DFT results

According to r²SCAN, LaRhCuAl5 in Imm2, No. 44 has a B0 of 99 GPa.
According to r2SCAN+U, Mn5Cr4O12 in P-1, No. 2 has a m*_DOS (electrons) of 5.5 m_0, an electron effective density of states (Nc) at 300 K of 3.2e+20 cm⁻³, a separation between the lowest conduction band and the next one of the same spin of 0.01 eV, an energy separation to the opposite-spin conduction band minimum of 1.39 eV, an effective hole mass of 3.6 m_0 and a hole DOS mass mdh of 2.7 m_0.
At the r²SCAN level, Cd3SnS2F6 in C2/m, No. 12 shows a mh* (⊥ ab plane) of 0.92 m_0, a hole eff. mass (b direction) of 15 m_0 and a hole mass along the a-axis of 20 m_0.
According to r²SCAN, InGa8Al2 in C2/m has an abs. cross section per particle volume (small sphere in water, 400–700 nm) of 5.7 μm²/μm³ and an abs. cross section per particle volume (small sphere in water, 700–1350 nm) of 1.8 μm²/μm³.
At the HSE06 level, the (130) facet of BaBiO2Cl in Cmcm, No. 63 (outermost layer BiO2Cl, subsurface Ba, from the bulk band edges) shows a CBM depth below vacuum of 1.24 eV.
According to BEEF-vdW, WAlS4 in Cmmm, No. 65 has an average volume per atom of 19.5 A^3/atom.
At the r²SCAN level, HfNi5P2 in Immm, No. 71 shows a B0 of 211 GPa.
According to r2SCAN+rVV10, Fm-3m Pd(110) on Im-3m W(110) has a work of separation of 5.18 J/m^2, a shortest interatomic distance across the interface of 2.55 Å and a Φ(film) − Φ(substrate) of -0.0747 eV.
At the r2SCAN+U level, CoCmO3 in R-3c shows a mean net atomic charge of Co from Bader analysis of 1.55 e, an average Bader charge of Cm of 2.13 e and a mean net atomic charge of O from Bader analysis of -1.23 e.
According to r2SCAN+rVV10, P-6m2 TaN(10-11) on P-421m BaSe3(101) (remark: this method failed a lab check: work of separation) has a work of separation of 3.60 J/m^2.
According to r²SCAN, Ca3Pt4Si4 in Immm has a Pt 5d electron count per atom (filled states) of 9.1, a Pt 5d-band center vs. EF (occupied states) of -4.06 eV, a Si 3p electron count per atom (filled states) of 3.2 and a Si 3p-band center vs. EF (occupied states) of -3.61 eV.
According to r2SCAN+rVV10 with HSE06 band edges, interstitial Te in MgCdTe2 in Pmn2_1, No. 31 (in the growth that favours it most) (remark: further charges may be stable) has a formation energy (charge +2, Fermi level at VBM) of 1.44 eV, a formation energy (charge +1, Fermi level at VBM) of 1.14 eV, a formation energy (charge 0, Fermi level at VBM) of 1.40 eV, a formation energy (charge -1, Fermi level at VBM) of 3.71 eV and a formation energy (charge -2, Fermi level at VBM) of 5.89 eV.